Calculated properties

Task: estimate the r²SCAN result for tetragonal Bi2ErIO4 (P4/mmm, tetragonal).
Answer: isochoric heat capacity (50 K) 56.0 J/(mol K), isochoric heat capacity (100 K) 99.2 J/(mol K), isochoric heat capacity (200 K) 148.8 J/(mol K), isochoric heat capacity (298 K) 172.0 J/(mol K), isochoric heat capacity (600 K) 191.2 J/(mol K) and isochoric heat capacity (1000 K) 196.8 J/(mol K)

Q: What does r²SCAN give for CuAgZnGa (F-43m)?
A: The energy above hull is 121 meV/atom, the cohesive energy is 2.74 eV/atom, the states at Fermi level is 0.19 per eV per atom, the unenhanced Sommerfeld coefficient is 1.76 mJ/(mol K²) and the density is 8.80 g/cm³.

Task: estimate the PBEsol+DMFT result for cubic elemental iron (Fe) (Fm-3m, cubic) (+1% uniaxial strain parallel to [111]).
Answer: electronic heat capacity coefficient γ 7.336 mJ/(mol K²)
When unstrained Fe (Im-3m) is measured, the Sommerfeld coefficient is 4.98 mJ/(mol K²) (low temperature, low-temperature heat capacity).

Q: What does PBEsol+DMFT give for Ti2ZnGa (P4/mmm)?
A: The electronic heat capacity coefficient γ is 13.248 mJ/(mol K²).